{"formula": "Sc2CCl2", "sg": "R-3m", "xc": "optB86b-vdW", "sliding energy barrier [meV/Å^2]": 1.01}
{"formula": "HfTeSe", "sg": "#156", "xc": "optB86b-vdW", "sliding energy barrier [meV/Å^2]": 1.10, "sliding barrier ΔE_slide (larger value if there are two inequivalent gaps) [meV/Å^2]": 1.61}
{"formula": "MgTi2S4", "sg": "#156", "xc": "vdW-DF-cx", "sliding energy barrier [meV/Å^2]": 1.04, "sliding barrier ΔE_slide (larger value if there are two inequivalent gaps) [meV/Å^2]": 1.04}
{"formula": "YCBr", "sg": "#12", "xc": "r²SCAN+rVV10", "sliding energy barrier [meV/Å^2]": 0.96}
{"formula": "ZrSe2S", "sg": "#11", "xc": "r²SCAN+rVV10", "sliding energy barrier [meV/Å^2]": 2.51, "sliding barrier ΔE_slide (larger value if there are two inequivalent gaps) [meV/Å^2]": 2.51}
{"formula": "ordered BSe0.5S0.5", "sg": "#160", "xc": "rev-vdW-DF2", "sliding energy barrier [meV/Å^2]": 1.21, "sliding barrier ΔE_slide (larger value if there are two inequivalent gaps) [meV/Å^2]": 1.21}
{"formula": "RhTeI", "sg": "#164", "xc": "vdW-DF-cx", "sliding energy barrier [meV/Å^2]": 2.42, "sliding barrier ΔE_slide (larger value if there are two inequivalent gaps) [meV/Å^2]": 14.85}
{"formula": "tetragonal BiOI", "sg": "P4/nmm", "xc": "r²SCAN+rVV10", "sliding energy barrier [meV/Å^2]": 5.23}